According to r²SCAN+SOC, ZnPbSe2 (P4/mmm, tetragonal) has a cell volume V of 97.78 Å³ and a number of atoms in the cell of 4.

According to r²SCAN+SOC, ZrAu3 (Pmmn, orthorhombic) has a cell volume V of 145.0 Å³ and a number of formula units Z of 2.

At the DFT-r2SCAN level, Zr6W (R-3, rhombohedral) shows a cell volume V (hexagonal axes, 21 atoms) of 462.0 Å³.

According to r²SCAN+D3(BJ)-ATM, YSeF (C2/m, monoclinic) has a cell volume (Z = 4) of 252.0 Å³.